## ordered Ag2ZnSn0.5Si0.5O4 (No. 1)
HSE06 results
lattice parameter along the a axis: 5.570 Å
b-axis lattice constant: 5.682 Å
unit-cell parameter c: 7.180 Å
density: 6.117 g/cm³
mean nearest-neighbour distance: 1.956 Å
shortest Sn–X distance (X in the first shell): 1.944 Å

## BaAg2S2 (No. 164), F_S defect, in the growth that favours it most
r2SCAN with HSE06 band edges results
remark: further charges may be stable
defect formation energy E^f for a mid-gap Fermi level: 1.10 eV